Computed values

Compound & Space group & System & Method & Remark & Result \\
\hline
Sc2InAlN4 & R-3m & +2% uniaxial strain along [0001] & GGA-PBEsol & - & total energy per atom referenced to zero strain 5.116 meV/atom; σ (uniaxial, tension positive) 7.701 GPa \\
cubic ordered Al0.25In0.75P & P-43m, No. 215 & -1% uniaxial strain along [111] & r²SCAN & - & total energy per atom referenced to zero strain 0.932 meV/atom; σ (uniaxial, tension positive) -1.222 GPa \\
trigonal In2AlN3 & P3m1, No. 156 & -3% biaxial strain in the (0001) plane & r²SCAN & - & total energy per atom referenced to zero strain 26.38 meV/atom; mean in-plane stress σ_∥ (positive = tensile) -10.41 GPa \\
rhombohedral Hg2Mg5S4Se3 & R3m, No. 160 & +3% biaxial strain in the (11-20) plane & r²SCAN & - & total energy per atom referenced to zero strain 11.51 meV/atom; mean in-plane stress σ_∥ (positive = tensile) 2.521 GPa \\
SrAg2AuGa4 & I4/mmm & +2.4% uniaxial strain along [001] & PET-OMat-S (machine-learned potential) & doubtful: it relaxed to a cell whose proportions differ from the given one's by over 8% & total energy per atom referenced to zero strain 1.370 meV/atom; σ (uniaxial, tension positive) 0.720 GPa \\
monoclinic SrPb5Te6 & C2/m, No. 12 & -3% biaxial strain in the (001) plane & GGA-PBEsol & - & total energy per atom referenced to zero strain 10.96 meV/atom; mean in-plane stress σ_∥ (positive = tensile) -1.739 GPa \\
monoclinic PbCdSn2Se4 & C2/m, No. 12 & +3% biaxial strain in the (010) plane, other dimensions held & GGA-PBEsol & - & total energy per atom referenced to zero strain 16.90 meV/atom; mean in-plane stress σ_∥ (positive = tensile) 3.201 GPa \\
tetragonal CuGa2AsS2 & I-4m2, No. 119 & -1% uniaxial strain along [100] & GGA-PBEsol & - & total energy per atom referenced to zero strain 0.681 meV/atom; σ (uniaxial, tension positive) -1.109 GPa \\